DFT results

| Crystal | Symmetry | Functional | Remark | Result |
|---|---|---|---|---|
| SrMg2Bi2 | P-3m1 | PET-OMAD-S (machine-learned potential) | - | lowest optical phonon frequency at Γ (imaginary shown as negative) 54.60 1/cm; direction-averaged CLTE at room temperature 20.05 ppm/°C; basal-plane linear expansion coefficient α⊥ at room temperature 11.27 ppm/°C; linear thermal expansion coefficient parallel to the c axis at room temperature 37.60 ppm/°C; macroscopic Grüneisen parameter at room temperature 1.744; isobaric heat capacity Cp at room temperature 123.90 J/(mol K) |
| LiPrSn2 | Cmcm | DFT-r2SCAN | 4f levels left out | E_above_hull 19 meV per atom; DOS at the Fermi level 0.26 per eV per atom; γ_band 2.48 mJ/(mol K²); density ρ 6.50 g/cc; energy of formation including the spin-orbit interaction -0.657 eV atom⁻¹ |
| ZnTi5N6 | C2/m | r²SCAN, quasi-harmonic to first order, at constant pressure, with the electrons' part, if any | - | r2SCAN isobaric heat capacity at room temperature 234 J/(mol K) |
| Hf4SiN3 | P6_3/mmc | DFT-r2SCAN | - | E_above_hull 126 meV per atom; cohesive energy 7.09 eV atom⁻¹; DOS at the Fermi level 0.35 per eV per atom; γ_band 6.64 mJ/(mol K²); density ρ 12.35 g/cc; energy of formation including the spin-orbit interaction -1.524 eV atom⁻¹ |
| BaIn2Se4 | I422 | r²SCAN+rVV10 | - | vibrational entropy at 50 K 55.3 J/(mol K); vibrational entropy at 100 K 130.2 J/(mol K); vibrational entropy at 200 K 233.1 J/(mol K); vibrational entropy at 298 K 298.9 J/(mol K); vibrational entropy at 600 K 418.6 J/(mol K); vibrational entropy at 1000 K 507.5 J/(mol K) |
| BaMnCoP2 | I-4m2 | DFT-r2SCAN | - | E_above_hull 68 meV per atom; cohesive energy 4.24 eV atom⁻¹; DOS at the Fermi level 0.38 per eV per atom; γ_band 4.40 mJ/(mol K²); density ρ 5.40 g/cc |
| scandium(III) selenide (Sc2Se3) | R-3m | r²SCAN+rVV10 | - | constant-volume heat capacity at 50 K 36.5 J/(mol K); constant-volume heat capacity at 100 K 79.0 J/(mol K); constant-volume heat capacity at 200 K 109.0 J/(mol K); constant-volume heat capacity at 298 K 117.0 J/(mol K); constant-volume heat capacity at 600 K 123.0 J/(mol K); constant-volume heat capacity at 1000 K 124.0 J/(mol K) |
| YRh3H6 | R32 | DFT-r2SCAN | - | E_above_hull 16 meV per atom; cohesive energy 3.79 eV atom⁻¹; DOS at the Fermi level 0.25 per eV per atom; γ_band 6.0 mJ/(mol K²); density ρ 7.91 g/cc |
| La2Pd4GeSb3 | P-4m2 | DFT-r2SCAN | - | E_above_hull 6 meV per atom; cohesive energy 4.53 eV atom⁻¹; DOS at the Fermi level 0.41 per eV per atom; γ_band 9.7 mJ/(mol K²); density ρ 8.59 g/cc; energy of formation including the spin-orbit interaction -0.945 eV atom⁻¹ |
| amorphous Ti33Pb28Nb20Si19 oxide | - | r²SCAN+rVV10 | a learned potential made the glass; the cells have voids | phonon entropy at room temperature 2.56 k_B per atom; energy of zero-point motion 72.5 meV per atom |
| La8Sb5Te | I-4 | r²SCAN+rVV10 | - | E_above_hull 29 meV per atom; cohesive energy 4.97 eV atom⁻¹; DOS at the Fermi level 1.06 per eV per atom; γ_band 35.0 mJ/(mol K²); density ρ 6.81 g/cc; energy of formation including the spin-orbit interaction -1.377 eV atom⁻¹ |
| non-crystalline Pb7.1Al5.6La5.6Te19.2O62.4 | - | r²SCAN+rVV10 | a learned potential made the glass | phonon entropy at room temperature 3.04 k_B per atom; energy of zero-point motion 60.4 meV per atom |
| Hf2Nb4C3P3 | C2/c | DFT-r2SCAN | - | E_above_hull 18 meV per atom; cohesive energy 6.98 eV atom⁻¹; DOS at the Fermi level 0.25 per eV per atom; γ_band 7.2 mJ/(mol K²); density ρ 8.43 g/cc; energy of formation including the spin-orbit interaction -1.022 eV atom⁻¹ |
| AgAlGe2O6 | C2/c | DFT-r2SCAN | - | vibrational entropy at 50 K 26 J/(mol K); vibrational entropy at 100 K 69 J/(mol K); vibrational entropy at 200 K 149 J/(mol K); vibrational entropy at 298 K 214 J/(mol K); vibrational entropy at 600 K 358 J/(mol K); vibrational entropy at 1000 K 477 J/(mol K) |
| VAl | Cmmm | PET-OMAD-S (machine-learned potential) | doubtful: it relaxed to a cell whose proportions differ from the given one's by over 8% | lowest optical phonon frequency at Γ (imaginary shown as negative) 267.4 1/cm; direction-averaged CLTE at room temperature 11.43 ppm/°C; macroscopic Grüneisen parameter at room temperature 1.913; isobaric heat capacity Cp at room temperature 44.22 J/(mol K); standard entropy at 298.15 K 44.50 J/(mol K) |
| YScNi4 | F-43m | DFT-r2SCAN | - | E_above_hull 13 meV per atom; cohesive energy 4.88 eV atom⁻¹; DOS at the Fermi level 0.50 per eV per atom; γ_band 7.08 mJ/(mol K²); density ρ 7.17 g/cc |
| Ti3FePd12 | P-6m2 | DFT-r2SCAN | - | E_above_hull 2 meV per atom; cohesive energy 4.78 eV atom⁻¹; DOS at the Fermi level 0.15 per eV per atom; γ_band 5.8 mJ/(mol K²); density ρ 10.44 g/cc |
| FeCo6 | R-3 | a learned potential, quasi-harmonic to first order, at constant pressure, without any electrons' part, on a structure that the potential relaxed and DFT didn't | - | MLIP-predicted specific heat at constant pressure at room temperature 165.9 J/(mol K) |
| Zr4NiN2 | Cmcm | DFT-r2SCAN | - | E_above_hull 2 meV per atom; cohesive energy 6.59 eV atom⁻¹; DOS at the Fermi level 0.59 per eV per atom; γ_band 9.66 mJ/(mol K²); density ρ 7.12 g/cc |
| Co2Pt5Ni5 | C2/m | PBEsol+DMFT | - | electronic specific heat coefficient 182.9 mJ/(mol K²) |
| pentlandite-type Co8RhS8 | - | DFT-r2SCAN | - | vibrational entropy at 50 K 15 J/(mol K); vibrational entropy at 100 K 78 J/(mol K); vibrational entropy at 200 K 236 J/(mol K); vibrational entropy at 298 K 369 J/(mol K); vibrational entropy at 600 K 641 J/(mol K); vibrational entropy at 1000 K 852 J/(mol K) |
| La4Pd2O | I4/mmm | DFT-r2SCAN | - | E_above_hull 78 meV per atom; cohesive energy 5.12 eV atom⁻¹; DOS at the Fermi level 0.82 per eV per atom; γ_band 13.44 mJ/(mol K²); density ρ 7.10 g/cc |
| NbAl3 | Pm-3m | PBEsol+DMFT | - | electronic specific heat coefficient 5.592 mJ/(mol K²) |
| HoIrIn | P-62m | DFT-r2SCAN | 4f levels left out | E_above_hull 0.0 meV per atom; DOS at the Fermi level 0.59 per eV per atom; γ_band 4.17 mJ/(mol K²); density ρ 12.5 g/cc; energy of formation including the spin-orbit interaction -0.839 eV atom⁻¹ |